Simulation summary

* Ag₂TeO₃ in P2₁/c, No. 14, compare: mixture: RPBE against the same mixture RPBE energy relative to the mixture of competing phases -40 meV per atom
* Li₂TmTl₅ in P4/mmm, No. 123, compare: mixture: RPBE against the same mixture RPBE energy relative to the mixture of competing phases 40 meV per atom
* AgSbCl in P-3m1, No. 164, compare: mixture: RPBE against the same mixture RPBE energy relative to the mixture of competing phases 70 meV per atom
* Li₂CuRe₃O₁₂ in P-1, No. 2, compare: mixture: RPBE against the same mixture RPBE energy relative to the mixture of competing phases -60 meV per atom